{"formula": "C26H18Cl6FeN10S2", "sg": "P-1", "case": "57Fe Mössbauer spectrum", "xc": "r2SCAN+rVV10", "isomer shift against α-iron (Fe) [mm/s]": 0.37, "quadrupole splitting (Fe) [mm/s]": -0.50, "field gradient Vzz (Fe) [×10²¹ V/m²]": -2.96, "field gradient's asymmetry (Fe)": 0.22}
{"formula": "PdFe2KI8", "sg": "P-1, #2", "case": "Fe-57 Mossbauer data", "xc": "r2SCAN+rVV10", "isomer shift against α-iron (Fe) [mm/s]": 0.59, "quadrupole splitting (Fe) [mm/s]": 1.66, "field gradient Vzz (Fe) [×10²¹ V/m²]": 9.82, "field gradient's asymmetry (Fe)": 0.29, "spin moment in atomic sphere (Fe) [μB]": 3.55}